Simulation summary

Q: What does r2SCAN meta-GGA give for Sr2InGe2 [P4/mbm]?
A: The energy above hull is 56 meV/atom, the cohesive energy is 3.34 eV/atom, the states at Fermi level is 0.42 per eV per atom, the unenhanced Sommerfeld coefficient is 5.00 mJ/(mol K²) and the density is 5.29 g/cm³.

Task: estimate the r2SCAN meta-GGA result for Ru3Mo [Imm2].
Answer: energy above hull 32 meV/atom, cohesive energy 6.15 eV/atom, states at Fermi level 0.83 per eV per atom, unenhanced Sommerfeld coefficient 7.80 mJ/(mol K²) and density 11.86 g/cm³